Calculated properties

According to r²SCAN, a substitutionally disordered alloy of HfₓZr₁₋ₓO₂ (x = 0.625) (space group Pbca) has a mixing energy of 0.4 meV/atom, an interaction parameter of 0.005 eV per shared site, a density of 8.83 g/cm³ and a volume above Vegard's law of 0.0 %.
At the PET-OMat-S (machine-learned potential) level, Al₄BAs₃Sb₂ (space group R3m) shows a lowest optical phonon at the zone centre (negative if imaginary) of 37.61 cm⁻¹.
At the r2SCAN+rVV10 level, CsC₃N₃Se₃ (space group C2/c) shows an exfoliation energy of 21.2 meV/Å², an exfoliation energy of 43 meV/atom, a layer ionisation energy of 5.47 eV and a layer electron affinity of 3.65 eV.
According to HSE06, TaBiRa₂O₆ (space group R3̄) has a calculated least direct gap of 3.80 eV, a calculated band gap with spin-orbit coupling of 3.02 eV and a calculated least direct gap with spin-orbit coupling of 3.02 eV.
According to HSE06, TaTl₂Cl₆ (space group C2/m) has a calculated band gap of 1.30 eV.
At the r2SCAN+rVV10 level, K₃Cs₃GeI₈ (space group R3̄m) shows a quadrupole coupling size (K) of 1.30 MHz, a highest NQR line (K) of 0.667 MHz, a field gradient Vzz (Ge) of 0.158 ×10²¹ V/m², a field gradient's asymmetry (Ge) of 0.00, a quadrupole coupling size (Ge) of 0.750 MHz and a highest NQR line (Ge) of 0.125 MHz.
According to r2SCAN+rVV10 shifted to the HSE06 gap, PtMn₂S₆ (space group C2/m) has a refractive index at 589 nm (along b) of 3.83, a refractive index at 589 nm (at 33° from a) of 3.54 and a refractive index at 589 nm (at 47° from c) of 5.03.
According to r2SCAN+rVV10, Y2OTe2 (space group Ibam) has an elastic constant (C44) of 20.4 GPa, an elastic constant (C55) of 52.4 GPa and an elastic constant (C66) of 20.5 GPa.
At the r²SCAN level, the (211) surface of Sr8Al12AsO24I (space group P-43m) shows a surface energy of 1.25 J/m².
According to r2SCAN+rVV10, AlGaP₂S₈ (space group P222) has a gap slope with pressure of -17.3 meV/GPa, a calculated gap slope with log volume of 0.19 eV, a calculated least direct gap slope with log volume of 0.88 eV and a hydrostatic bulk modulus of 11.2 GPa.
At the r²SCAN level, Hf2InSb3 (space group P-4m2) shows a field gradient Vzz (Hf) of 4.90 ×10²¹ V/m², a field gradient's asymmetry (Hf) of 0.78, a quadrupole coupling size (Hf) of 399 MHz, a highest NQR line (Hf) of 80.0 MHz, a field gradient Vzz (In) of -16.6 ×10²¹ V/m² and a field gradient's asymmetry (In) of 0.00.
According to r2SCAN+rVV10, CsReBr6 (space group C2/c) has a plasma frequency of 0.86 eV, a rms Fermi velocity of 1.40 ×10⁵ m/s, a resistivity times mean free path of 100 ×10⁻¹⁶ Ω m², a lowest plasma frequency of 0.45 eV, a highest plasma frequency of 1.11 eV and a resistivity times mean free path along best axis of 59.5 ×10⁻¹⁶ Ω m².
At the r²SCAN level, NbCsN₂ (space group Fd3̄m) shows a volume of 22.0 Å³ per atom.
According to r2SCAN+rVV10, RbZnP (space group P-6m2) has an energy above hull of 0.0 meV/atom, a cohesive energy of 2.57 eV/atom and a density of 3.93 g/cm³.
At the CHGNet 0.3.0 (machine-learned potential) level, Ag₄Au₂PtNi (space group Pm) (under biaxial strain of +3% in the (001) plane) shows an energy relative to the unstrained cell of 10.64 meV/atom and a mean in-plane stress, positive in tension of 2.946 GPa.
At the r²SCAN level, the (0 0 1) face of Cr₃Y₂S₁₂ (space group P1̄) shows a surface energy of 0.22 J/m².
According to r²SCAN, GaCuIr₂ (space group Fm3̄m) has an interband ε2 (3 eV) of 13 and an interband ε2 (5 eV) of 7.0.
At the r²SCAN level, Fe4NiPd3 (space group C2/m) shows a site moments (Ni) of 0.85 μB.
At the r2SCAN with HSE06 band edges level, the V_{O} defect in Nb₂Ba₄TeO₁₂ (space group R3m) (9b (0.17 0.83 0.5), allowed μ_i giving the lowest defect E_form) (remark: further charges may be stable) shows a formation energy with Fermi level at valence band top (charge +2) of -2.88 eV.
At the r²SCAN level, ZnPt₄Sr₂Sb₃ (space group P4̄m2) shows a field gradient Vzz (Sr) of -0.17 ×10²¹ V/m², a field gradient's asymmetry (Sr) of 0.65, a quadrupole coupling size (Sr) of 1.24 MHz, a highest NQR line (Sr) of 0.200 MHz, a field gradient Vzz (Zn) of 3.13 ×10²¹ V/m² and a field gradient's asymmetry (Zn) of 0.00.
At the r2SCAN+rVV10 with HSE06 band edges level, the Pm3̄m CsCl (100)/Fm3̄m NiO (100) heterojunction shows a valence offset (film less substrate) of -2.71 eV and a conduction offset (film less substrate) of -0.74 eV.
According to r²SCAN, SnGa₁₂Y₄ (space group Im3̄m) has a reflectance (450 nm) of 66 %, a reflectance (550 nm) of 71 %, a reflectance (633 nm) of 71 % and a reflectance (650 nm) of 71 %.
According to r2SCAN+rVV10, C₁₃H₆CrO₅ (space group P1̄) has a field gradient Vzz (Cr) of 2.50 ×10²¹ V/m², a field gradient's asymmetry (Cr) of 0.17, a quadrupole coupling size (Cr) of 9.06 MHz and a highest NQR line (Cr) of 4.55 MHz.
According to r2SCAN+rVV10, BiSnCa₂ (space group P4/mmm) has a formation energy of -0.77 eV per atom.
At the r²SCAN level, Ni₉HfMg₂ (space group R3̄m) shows a states at the Fermi level of 0.74 per eV per atom.
At the DD-RSH-CAM level, the Cl_{Se} defect in Bi₄P₆Se₁₈ (space group P1̄) (2i site at (0.17, 0.78, 0.3)) shows a transition level above valence band (+1/-1) of 1.64 eV and a transition level below conduction band (+1/-1) of 0.52 eV.
At the HISS level, In₂Ca₄O (space group I4₁/amd) shows a density of states within about 0.4 eV of the Fermi level of 0.241 states/eV per atom.
At the r²SCAN level, InAu₅La (space group I4̄m2) shows a states at Fermi level with spin-orbit coupling of 0.45 per eV per atom.
According to r²SCAN, Zr₇P₄ (space group C2/m) has a bulk modulus of 144 GPa.
According to LDA, theta-TaN (space group P-6m2) has a density of states within about 0.2 eV of the Fermi level of 0.040 states/eV per atom.
At the LDA level, SnAgNa₂ (space group F4̄3m) shows a lowest optical phonon at the zone centre (negative if imaginary) of 87.21 cm⁻¹.
At the HSE06+SOC level, holes in Ti₂Zn₃O₇ (space group Cmc2₁) shows a Seebeck coefficient at 600 K (doping 1e+18 per cm³) of 841 μV/K, a Seebeck coefficient at 600 K (doping 1e+19 per cm³) of 643 μV/K, a Seebeck coefficient at 600 K (doping 1e+20 per cm³) of 445 μV/K and a Seebeck coefficient at 600 K (doping 1e+21 per cm³) of 257 μV/K.